DFT results

* CuTaNbTe4 (space group Pm, #6): r²SCAN density of states at the Fermi level with spin-orbit coupling 0.42 per eV per atom
* CePdSbH (space group P3m1): r²SCAN density of states at the Fermi level with spin-orbit coupling 0.51 per eV per atom
* Ag2CuNpO6 (space group C2/m, #12): r²SCAN density of states at the Fermi level with spin-orbit coupling 0.27 per eV per atom
* Ca11ZnSb9 (space group Iba2, #45): r2SCAN+rVV10 density of states at the Fermi level with spin-orbit coupling 0.21 per eV per atom
* ZrFe4Sb (space group F-43m, #216): r²SCAN density of states at the Fermi level with spin-orbit coupling 0.21 per eV per atom
* Sr3MgSn3 (space group C2/m, #12): r²SCAN density of states at the Fermi level with spin-orbit coupling 0.23 per eV per atom
* WRhPdPt (space group P4mm, #99): r²SCAN density of states at the Fermi level with spin-orbit coupling 0.72 per eV per atom
* Ti3Sn (space group Pmmn): r²SCAN density of states at the Fermi level with spin-orbit coupling 0.55 per eV per atom
* BaIr2Zn3 (space group Cmcm, #63): r²SCAN density of states at the Fermi level with spin-orbit coupling 0.50 per eV per atom
* Nb3AuGa2 (space group Cmmm, #65): r²SCAN density of states at the Fermi level with spin-orbit coupling 0.39 per eV per atom
* FeCr2Te4 (space group C2/m, #12): r²SCAN density of states at the Fermi level with spin-orbit coupling 0.34 per eV per atom
* LaNiHf2N4 (space group Cmcm, #63): r²SCAN density of states at the Fermi level with spin-orbit coupling 0.24 per eV per atom, atomisation energy per atom including spin-orbit effects 6.47 eV per atom
* Ta5Nb (space group Cmmm, #65): r²SCAN density of states at the Fermi level with spin-orbit coupling 1.29 per eV per atom, atomisation energy per atom including spin-orbit effects 7.32 eV per atom
* Ti3Ni2Pd2Sb4 (space group Pm): r²SCAN density of states at the Fermi level with spin-orbit coupling 0.24 per eV per atom
* HfNbRh6 (space group P-6m2, #187): r²SCAN density of states at the Fermi level with spin-orbit coupling 0.85 per eV per atom, atomisation energy per atom including spin-orbit effects 6.14 eV per atom
* Ca3Ir2Zn9 (space group Immm, #71): r²SCAN density of states at the Fermi level with spin-orbit coupling 0.44 per eV per atom, atomisation energy per atom including spin-orbit effects 2.64 eV per atom
* BaAuAl2 (space group R3m, #160): r²SCAN density of states at the Fermi level with spin-orbit coupling 0.61 per eV per atom